Calculations on CoNb2O6 in C2/m with DFT-PBEsol yield a volume of the conventional unit cell of 215.3 Å³, a number of atoms in the cell of 18 and a volume per atom of 11.96 Å³.
With DFT-PBEsol, we obtain for orthorhombic IrPtGe$_{2}$ in Pmn2$_{1}$ a volume of the unit cell of 125.7 Å³, a number of formula units Z of 2 and a volume per atom of 15.71 Å³.
Calculations on Zr2GaO in Cm with DFT-PBEsol yield a volume of the conventional unit cell of 124.4 Å³ and a number of atoms in the cell of 8.
Calculations on cubic La$_{4}$Sn$_{3}$ in I$\bar{4}$3d with DFT-HSE06 yield a unit cell volume of 950.6 Å³ and a number of atoms in the cell of 28.
With vdW-DF3-opt1, we obtain for tetragonal GaScAl$_{2}$N$_{4}$ in I$\bar{4}$m2 a cell volume V (16 atoms) of 151.9 Å³.
With AM05, we obtain for fcc tin a cell volume (4 atoms) of 105.4 Å³ and a volume per atom of 26.36 Å³.
With DFT-PBEsol, we obtain for tetragonal In$_{5}$P$_{2}$AsSb$_{2}$ in I$\bar{4}$m2 a unit cell volume of 588.6 Å³, a number of formula units Z of 2 and a volume per atom of 29.43 Å³.
With DFT-PBE, we obtain for trigonal AgMnSbO$_{6}$ in P312 a unit cell volume of 107.6 Å³ and a number of atoms in the cell of 9.
With DFT-r2SCAN, we obtain for tetragonal Fr$_{5}$HBr$_{4}$ in I4/m a unit cell volume of 982.3 Å³, a number of formula units Z of 2 and a volume per atom of 49.11 Å³.
With DFT (LDA), we obtain for rhombohedral K$_{3}$NaCrCl$_{6}$ in R$\bar{3}$m a unit cell volume (hexagonal axes) of 866.4 Å³ and a number of atoms in the cell of 33.
With DFT-r2SCAN, we obtain for hexagonal CdIn$_{3}$ in P6$_{3}$/mmc a unit cell volume of 204.5 Å³, a number of atoms in the cell of 8 and a volume per atom of 25.56 Å³.
Calculations on B3PAs2 in Imm2 with DFT-PBEsol yield a cell volume (12 atoms) of 154.8 Å³.
With DFT-PBEsol, we obtain for monoclinic ordered Nb$_{0.4}$Ta$_{0.6}$ in C2/m a unit-cell volume of 176.1 Å³ and a number of atoms in the cell of 10.
With r²SCAN+D3(BJ), we obtain for monoclinic TaNb$_{2}$Se$_{6}$H$_{3}$ in Cc a volume of the unit cell of 806.5 Å³ and a number of atoms in the cell of 48.
With DFT-r2SCAN, we obtain for KHg2InSe4 in I222 a volume of the unit cell (16 atoms) of 503.5 Å³ and a volume per atom of 31.47 Å³.
With MS-PBEl, we obtain for hexagonal PuRu$_{3}$B$_{2}$ in P6/mmm a unit cell volume of 77.01 Å³ and a number of atoms in the cell of 6.
With DFT-HSE06, we obtain for rhombohedral Cu$_{6}$Pb in R$\bar{3}$m a volume of the conventional unit cell (hexagonal axes, 21 atoms) of 296.5 Å³.
Calculations on tetragonal BaTe$_{3}$ (barium tritelluride) in P$\bar{4}$2$_{1}$m with DFT-PBEsol yield a cell volume of 266.7 Å³ and a number of atoms in the cell of 8.
Calculations on rhombohedral Ba$_{6}$Ni$_{5}$O$_{15}$ in R32 with DFT-r2SCAN yield a unit-cell volume (hexagonal axes, 78 atoms) of 1088 Å³ and a volume per atom of 13.94 Å³.
With DFT-r2SCAN, we obtain for rock salt cadmium oxide a unit cell volume of 105.4 Å³ and a number of formula units Z of 4.
With DFT-r2SCAN, we obtain for ThIn3 in Pm-3m a unit-cell volume (4 atoms) of 105.4 Å³.
Calculations on monoclinic BaNiGa$_{2}$ in P2$_{1}$/m with DFT-r2SCAN yield a volume of the conventional unit cell of 175.3 Å³, a number of atoms in the cell of 8 and a volume per atom of 21.91 Å³.
With SevenNet-0 (machine-learned potential), we obtain for BaZn2AlSn in I4mm (remark: doubtful: it relaxed to a cell whose proportions differ from the given one's by over 8%) a unit cell volume (Z = 2) of 247.1 Å³.
With MACE-MPA-0 (machine-learned potential), we obtain for orthorhombic LaCuSn$_{2}$ in Cmcm a cell volume of 396.2 Å³ and a number of formula units Z of 4.
With DFT-r2SCAN, we obtain for TaCd in Cmme a cell volume V of 153.4 Å³, a number of atoms in the cell of 8 and a volume per atom of 19.17 Å³.
With DFT-PBE, we obtain for MnP-type nickel monosilicide a unit-cell volume of 97.71 Å³ and a number of formula units Z of 4.
With DFT-PBE, we obtain for orthorhombic Na$_{3}$AlN$_{2}$ in Ibam a unit cell volume of 347.3 Å³ and a number of formula units Z of 4.
With DFT (LDA), we obtain for rhombohedral Ge$_{2}$BiGaTe$_{5}$ in R3m a unit cell volume (hexagonal axes, 27 atoms) of 750.1 Å³.
With DFT (LDA), we obtain for rhombohedral Cs$_{3}$PS$_{3}$ in R3m a unit cell volume (hexagonal axes, 21 atoms) of 638.4 Å³.
With PET-OMAD-S (machine-learned potential), we obtain for rhombohedral V$_{2}$PdN in R3m a volume of the unit cell (hexagonal axes) of 135.3 Å³ and a number of atoms in the cell of 12.
With DFT-PBEsol, we obtain for tetragonal NdNi2Si2 in I4/mmm a cell volume of 151.0 Å³ and a number of formula units Z of 2.
With DFT-r2SCAN, we obtain for SrPt5Ga2 in Immm a unit cell volume of 284.0 Å³ and a number of atoms in the cell of 16.